Simulation summary

## Ca2PdZn5 (Cmcm)
r²SCAN results
E_above_hull: 53 meV atom⁻¹
atomization energy per atom: 2.32 eV atom⁻¹
Fermi-level density of states: 0.42 per eV per atom
bare Sommerfeld coefficient: 7.84 mJ/(mol K²)
crystal density: 5.53 g/cc

## Ca2PdGa3 (Fmmm)
r²SCAN results
E_above_hull: 56 meV atom⁻¹
atomization energy per atom: 3.44 eV atom⁻¹
Fermi-level density of states: 0.45 per eV per atom
bare Sommerfeld coefficient: 6.36 mJ/(mol K²)
crystal density: 5.19 g/cc

## amorphous La54Ti46 oxide
r2SCAN+rVV10 results
remark: a learned potential made the glass
S_vib(300 K): 2.62 k_B per atom
zero-point energy (ZPE): 62.7 meV atom⁻¹

## V7Fe6 (R-3m)
r²SCAN results
E_above_hull: 107 meV atom⁻¹
atomization energy per atom: 4.67 eV atom⁻¹
Fermi-level density of states: 0.85 per eV per atom
bare Sommerfeld coefficient: 26.0 mJ/(mol K²)
crystal density: 7.17 g/cc

## LaAc4S5 (I4/m)
r2SCAN+rVV10 results
E_above_hull: 5 meV atom⁻¹
atomization energy per atom: 5.85 eV atom⁻¹
Fermi-level density of states: 0.53 per eV per atom
bare Sommerfeld coefficient: 12.5 mJ/(mol K²)
crystal density: 7.29 g/cc
heat of formation with spin-orbit effects included: -2.346 eV atom⁻¹

## Sr6RhAg2 (P21/c)
r²SCAN results
E_above_hull: 17 meV atom⁻¹
atomization energy per atom: 2.64 eV atom⁻¹
Fermi-level density of states: 0.58 per eV per atom
bare Sommerfeld coefficient: 12.33 mJ/(mol K²)
crystal density: 4.05 g/cc

## TaRh2Pd (P4/mmm)
r²SCAN results
E_above_hull: 32 meV atom⁻¹
atomization energy per atom: 6.30 eV atom⁻¹
Fermi-level density of states: 0.80 per eV per atom
bare Sommerfeld coefficient: 7.60 mJ/(mol K²)
crystal density: 13.96 g/cc
heat of formation with spin-orbit effects included: -0.562 eV atom⁻¹

## LaPdPtGa2 (P4/nmm)
r²SCAN results
E_above_hull: 0.0 meV atom⁻¹
atomization energy per atom: 4.88 eV atom⁻¹
Fermi-level density of states: 0.60 per eV per atom
bare Sommerfeld coefficient: 7.10 mJ/(mol K²)
crystal density: 9.84 g/cc
heat of formation with spin-orbit effects included: -0.998 eV atom⁻¹

## La2SnTe5 (Pbam)
r2SCAN+rVV10 results
E_above_hull: 43 meV atom⁻¹
atomization energy per atom: 4.31 eV atom⁻¹
Fermi-level density of states: 0.33 per eV per atom
bare Sommerfeld coefficient: 6.24 mJ/(mol K²)
crystal density: 6.82 g/cc
heat of formation with spin-orbit effects included: -1.256 eV atom⁻¹

## CoSnNb2O8 (C2/m)
a learned potential, harmonic, at constant volume, without any electrons' part, on a structure that the potential relaxed and DFT didn't results
lattice specific heat Cv at 298 K (harmonic phonons, ML potential): 223 J/(mol K)

## Co2Pt, (110) film, about 7 Å thick ({100} on the underlying cubic axes), with Ni for the outermost Co
PBEsol+DMFT results
Sommerfeld coefficient: 76.05 mJ/(mol K²)

## Zr3NiAu2Al3 (P-62m)
r²SCAN results
E_above_hull: 0.0 meV atom⁻¹
atomization energy per atom: 5.09 eV atom⁻¹
Fermi-level density of states: 0.35 per eV per atom
bare Sommerfeld coefficient: 7.38 mJ/(mol K²)
crystal density: 8.44 g/cc
heat of formation with spin-orbit effects included: -0.754 eV atom⁻¹

## Ba3FeTc2O9 (P-3m1)
r2SCAN+U results
E_above_hull: 0.0 meV atom⁻¹
Fermi-level density of states: 0.35 per eV per atom
bare Sommerfeld coefficient: 12.3 mJ/(mol K²)
crystal density: 6.88 g/cc

## YCu5Al7 (Imm2)
r²SCAN results
E_above_hull: 0.0 meV atom⁻¹
atomization energy per atom: 4.13 eV atom⁻¹
Fermi-level density of states: 0.23 per eV per atom
bare Sommerfeld coefficient: 7.2 mJ/(mol K²)
crystal density: 5.21 g/cc

## MnRhIr2 (I4/mmm)
r²SCAN results
E_above_hull: 21 meV atom⁻¹
atomization energy per atom: 5.96 eV atom⁻¹
Fermi-level density of states: 1.03 per eV per atom
bare Sommerfeld coefficient: 9.72 mJ/(mol K²)
crystal density: 16.24 g/cc
heat of formation with spin-orbit effects included: -0.237 eV atom⁻¹

## Tl2Pb2IrO6 (P-1)
r²SCAN results
E_above_hull: 92 meV atom⁻¹
atomization energy per atom: 4.01 eV atom⁻¹
Fermi-level density of states: 0.02 per eV per atom
bare Sommerfeld coefficient: 0.7 mJ/(mol K²)
crystal density: 9.20 g/cc
heat of formation with spin-orbit effects included: -0.860 eV atom⁻¹

## Lu2YAlO6 (R-3)
PBEsol results
frequency of the lowest Γ-point optical mode (negative values denote imaginary frequencies): 117.7 cm⁻¹
mean high-frequency relative permittivity: 4.221
orientation-averaged linear thermal expansion coefficient αL(300 K): 4.337 ppm/°C
heat-capacity-weighted average of the mode Grüneisen parameters at 300 K: 0.673
heat capacity at 300 K under constant pressure: 195.7 J/(mol K)
S(298.15 K): 197.6 J/(mol K)

## TiGeSi (F222)
PBEsol+DMFT results
Sommerfeld coefficient: 3.051 mJ/(mol K²)

## LaCo2Zn2 (I4/mmm)
PBEsol+DMFT results
Sommerfeld coefficient: 12.565 mJ/(mol K²)

## CuIrTeO6 (C2/c)
r2SCAN+U results
E_above_hull: 96 meV atom⁻¹
Fermi-level density of states: 0.30 per eV per atom
bare Sommerfeld coefficient: 6.39 mJ/(mol K²)
crystal density: 7.82 g/cc
heat of formation with spin-orbit effects included: -0.941 eV atom⁻¹

## BaMo2(P2O7)2 (C2/c)
r2SCAN+U results
isochoric molar heat capacity at 50 K: 61 J/(mol K)
isochoric molar heat capacity at 100 K: 145 J/(mol K)
isochoric molar heat capacity at 200 K: 265 J/(mol K)
isochoric molar heat capacity at 298 K: 340 J/(mol K)
isochoric molar heat capacity at 600 K: 449 J/(mol K)
isochoric molar heat capacity at 1000 K: 494 J/(mol K)

## IrAu5Zn6 (C2/m)
r²SCAN results
E_above_hull: 23 meV atom⁻¹
atomization energy per atom: 2.97 eV atom⁻¹
Fermi-level density of states: 0.27 per eV per atom
bare Sommerfeld coefficient: 7.6 mJ/(mol K²)
crystal density: 14.21 g/cc
heat of formation with spin-orbit effects included: -0.218 eV atom⁻¹

## PtCuAg2 (Pmm2)
r²SCAN results
E_above_hull: 83 meV atom⁻¹
atomization energy per atom: 3.84 eV atom⁻¹
Fermi-level density of states: 0.29 per eV per atom
bare Sommerfeld coefficient: 2.76 mJ/(mol K²)
crystal density: 12.82 g/cc
heat of formation with spin-orbit effects included: 0.003 eV atom⁻¹

## Ba2InGe (Amm2)
r²SCAN results
E_above_hull: 28 meV atom⁻¹
atomization energy per atom: 3.23 eV atom⁻¹
Fermi-level density of states: 0.45 per eV per atom
bare Sommerfeld coefficient: 4.24 mJ/(mol K²)
crystal density: 5.14 g/cc